[MN15] Ge2Bi2STe4 (R3m): calculated smallest direct gap = 2.286 eV
[r2SCAN] K2MoI4O14 (C2/c): electrons per atom (filled shells, O 2p) = 4.9, band centre from the valence band top (filled shells, O 2p) = -2.12 eV
[r2SCAN] S4SnV (I-4): formation energy = -0.59 eV/atom
[r2SCAN+rVV10] BiCl6Cs2Rb (P21/c): energy above hull = 21 meV/atom, cohesive energy = 3.23 eV/atom, density = 3.55 g/cm³, formation energy with spin-orbit coupling = -1.900 eV/atom
[r2SCAN] AuBaF6 (P-1): rms displacement at 298 K (Ba, a) = 0.096 Å, rms displacement at 298 K (Ba, b) = 0.106 Å, rms displacement at 298 K (Ba, c) = 0.106 Å, rms displacement at 298 K (Au, a) = 0.087 Å, rms displacement at 298 K (Au, b) = 0.091 Å, rms displacement at 298 K (Au, c) = 0.091 Å
[G0W0 with spin-orbit coupling] Ge3Ir2Te3 (R-3): calculated band gap = 1.29 eV
[r2SCAN] Ba4OZn2 (I4/mmm): shear modulus = 12 GPa, Young's modulus = 32 GPa
[r2SCAN] BaAs2O6 (C2/c): mean Bader basin volume (Ba) = 24.9 Å³, mean Bader basin volume (As) = 6.8 Å³, mean Bader basin volume (O) = 14.9 Å³